Simulation summary

Calculations on Ag₃Sn₄ (space group C2/m) with DFT-r2SCAN yield an imaginary part of the interband dielectric function at 3 eV of 6.3 and an imaginary part of the interband dielectric function at 5 eV of 4.1.

With r2SCAN+rVV10, we obtain for HfVTe4 (space group P2/m) an electronic DOS at the Fermi energy of 0.35 per eV per atom.